According to r2SCAN+U, TiV2O4 (C2/m) has a unit-cell volume of 148.4 Å³ and a number of atoms in the cell of 14.

At the GGA-PBEsol level, Co3Ni3PdZn (P4mm, tetragonal) shows a unit cell volume of 90.18 Å³, a number of atoms in the cell of 8 and a volume per atom of 11.27 Å³.

According to GGA-PBEsol, Al5Co2Ni2Rh (Amm2, orthorhombic) has a conventional cell volume of 237.8 Å³ and a number of formula units Z of 2.

At the r2SCAN+rVV10 level, Br4PbSr (P21, monoclinic) shows a cell volume (12 atoms) of 395.5 Å³.

According to SevenNet-l3i5 (machine-learned potential), Ga2O4Sr (Fd-3m, cubic) has a unit cell volume (Z = 8) of 731.7 Å³.

According to PBE+D3(BJ), As2Ga4NP (Pmm2, orthorhombic) has a unit-cell volume of 158.1 Å³ and a number of atoms in the cell of 8.

At the SevenNet-l3i5 (machine-learned potential) level, HfO8Si3 (C222, orthorhombic) shows a unit cell volume (Z = 2) of 241.6 Å³.

According to PBE+U, O6SrV3 (R3m, rhombohedral) has a cell volume (hexagonal axes) of 331.8 Å³ and a number of formula units Z of 3.

According to HSE, NaRbSe (P4/nmm, tetragonal) has a volume of the unit cell (6 atoms) of 209.2 Å³ and a volume per atom of 34.86 Å³.

At the GGA-PBEsol level, AuCu4Hf (F-43m, cubic) shows a conventional cell volume (24 atoms) of 320.8 Å³.

At the r²SCAN level, Ag8Co (I4/mmm) (remark: not the ground state) shows a volume of the conventional unit cell (Z = 2) of 302.0 Å³.

At the PET-OMat-S (machine-learned potential) level, PtTeY2 (R3m, rhombohedral) shows a volume of the conventional unit cell (hexagonal axes, 12 atoms) of 330.8 Å³.

At the MS2 level, LaPt (Cmcm, orthorhombic) shows a unit cell volume of 196.3 Å³ and a number of atoms in the cell of 8.

According to r²SCAN, Ba4CaO15Zr5 (P4/m, tetragonal) has a conventional cell volume of 366.8 Å³, a number of formula units Z of 1 and a volume per atom of 14.67 Å³.

According to GGA-PBE, hcp Cd (P63/mmc, hexagonal) has a cell volume (2 atoms) of 45.27 Å³.

At the r²SCAN level, marcasite-type N2Ru shows a volume of the unit cell of 54.06 Å³ and a number of atoms in the cell of 6.